Q: What does DFT-PBEsol give for gold-site cadmium in monoclinic CaPdAu (C2/m) (1/12 substitution)?
A: The density of states N(E) averaged over approximately E_F ± 0.4 eV is 0.362 states/eV per atom.

Q: What does DFT-r2SCAN give for hexagonal CaRh3ZnGa (P-6m2)?
A: The bare plasma frequency ω_pl is 4.43 eV, the root-mean-square Fermi velocity is 5.23 ×10⁵ m/s, the ρλ is 14.3 ×10⁻¹⁶ Ω m², the smallest principal plasma frequency is 3.45 eV, the Drude plasma energy (maximum over directions) is 5.92 eV and the resistivity × MFP along the best axis is 9.29 ×10⁻¹⁶ Ω m².

Task: estimate the r2SCAN+U result for triclinic BaV13O18 (P-1).
Answer: elastic constant C44 92.7 GPa, elastic constant C55 98.5 GPa, elastic constant C66 99.7 GPa, elastic constant C14 8.5 GPa, elastic constant C15 -9.2 GPa and elastic constant C16 -10.8 GPa

Task: estimate the strained cells' levels (r2SCAN, without spin-orbit coupling) result for orthorhombic CsGaSb3As (Pnma) (temperature: 600, bands: hse06, carriers: electrons, doping: 19).
Answer: CBM deformation potential E_def 2.7 eV

Q: What does r2SCAN+rVV10 give for amorphous Sn0.44In0.39Ga0.17Ox (remark: a learned potential made the glass)?
A: The harmonic heat capacity at 500 K is 0.446 J g⁻¹ K⁻¹ and the harmonic heat capacity at 600 K is 0.460 J g⁻¹ K⁻¹.

Q: What does DFT-r2SCAN give for tetragonal ScTi2Co2 (P4/mbm)?
A: The total magnetic moment per atom is 0.00 μB per atom.

Q: What does r2SCAN with hybrid band edges give for amorphous Si0.6Nb0.4O2.2 on a GaN substrate (remark: a learned potential made the glass)?
A: The valence band step from Si0.6Nb0.4O2.2 to GaN is 1.855 eV.

Q: What does DFT-HSE06 give for calcium-site cadmium in cubic Ca3InO (Pm-3m) (1/21 substitution)?
A: The density of states N(E) averaged over approximately E_F ± 0.4 eV is 0.322 states/eV per atom.

Task: estimate the r2SCAN+SOC result for tetragonal Ba2VO4 (I4/mmm).
Answer: maximum local spin moment 0.972 Bohr magnetons and maximum magnitude of the site-projected orbital moment 0.023 Bohr magnetons

Task: estimate the DFT-r2SCAN result for a (001) slab of orthorhombic LaAl (Cmcm) (terminated by Al over La2Al).
Answer: work function φ 3.80 eV

Task: estimate the HSEsol result for tetragonal HfZrRu2Sb2 (P-4m2).
Answer: frequency of the lowest Γ-point optical mode (negative values denote imaginary frequencies) 81.82 cm⁻¹

Q: What does PBE0 give for the tungsten–gallium complex (W_Hf–Ga_Hf) in HfZrO4 (Pc) (alloy with ordered site occupancy) (remark: some electrons of Ga_Hf–W_Hf(-4) may be the host's own; some electrons of Ga_Hf–W_Hf(-7) may be the host's own; Ga_Hf–W_Hf(-7) may not be converged; the host may rearrange around Ga_Hf–W_Hf(-7); a level of Ga_Hf–W_Hf may be missing)?
A: The (7−/4−) charge transition level above the VBM is 5.80 eV.